Computed values

Q: What does spin-polarised G₀W₀@HSE06 (with r²SCAN+U's spin-orbit coupling added) give for Mn2CrSbO6 (R3, rhombohedral) (start: HSE06)?
A: The HSE06+G0W0 band gap with spin-orbit coupling is 4.00 eV, the conduction band edge spin splitting (HSE06+G0W0 with SOC) is 0.00 eV and the E(lowest empty d) − E_CBM (G₀W₀/HSE06 + SOC) is 1.44 eV.

Task: estimate the spin-polarised G₀W₀@HSE06 (with r²SCAN+U's spin-orbit coupling added) result for Cu3HgMnSbO6 (C2, monoclinic) (start: HSE06).
Answer: HSE06+G0W0 band gap with spin-orbit coupling 1.78 eV, conduction band edge spin splitting (HSE06+G0W0 with SOC) 0.00 eV and E(lowest empty d) − E_CBM (G₀W₀/HSE06 + SOC) 4.26 eV